tetragonal RbKGdTaO5 (space group P4/nmm) by r2SCAN meta-GGA → formation enthalpy -2.91 eV/atom